Computed values

Crystal, Space group, Method, Remark, Formation enthalpy [eV per atom]
Zr2S3Se, Pm, hybrid DFT (HSE06), doubtful: it includes the strain energy of another functional's geometry, -1.69